Ga2PAs [P21/m] by r2SCAN → formation enthalpy -0.32 eV per atom
indium tellurate [P321, trigonal], at 600 K by r2SCAN → frequency below which phonons contribute 50% of κ<sub>L</sub> in 100 nm grains 62 1/cm, frequency below which phonons contribute 90% of κ<sub>L</sub> in 100 nm grains 168 1/cm
CuInTeS [I212121], electrons by HSE06 with spin–orbit coupling → S at carrier concentration 1e+18 cm⁻³ and T = 300 K -217 μV/K, S at carrier concentration 1e+19 cm⁻³ and T = 300 K -77 μV/K, S at carrier concentration 1e+20 cm⁻³ and T = 300 K -25 μV/K
Pd<sub>3</sub>Co [P6<sub>3</sub>/mmc, hexagonal] by r2SCAN → ρλ along the worst axis 12.2 ×10⁻¹⁶ Ω m², charge-current spin polarization P<sub>j</sub> 30 %
Y2Rh3Al9 [C2/c] by r2SCAN → orbital-resolved DOS at E<sub>F</sub> for Y 4d (eV⁻¹ per Y atom) 0.64, orbital-resolved DOS at E<sub>F</sub> for Rh 4d (eV⁻¹ per Rh atom) 0.28, orbital-resolved DOS at E<sub>F</sub> for Al 3p (eV⁻¹ per Al atom) 0.22
Cu<sub>3</sub>Rh<sub>2</sub> [R-3m, rhombohedral], +1.5% biaxial strain in the (0001) plane, other dimensions held by optB88-vdW → near-Fermi-level density of states (DOS, window half-width ≈ 0.2 eV) 0.932 states/eV per atom
Mg<sub>2</sub>Y<sub>6</sub>ON [Fm-3m, cubic] by r2SCAN → plasma frequency 2.35 eV, rms Fermi velocity ⟨v_F²⟩^(1/2) 3.27 ×10⁵ m/s, ρ·λ 30.7 ×10⁻¹⁶ Ω m²
ZnNbTi<sub>2</sub> [Fm-3m, cubic] by HSE06 → theoretical energy band gap 0.00 eV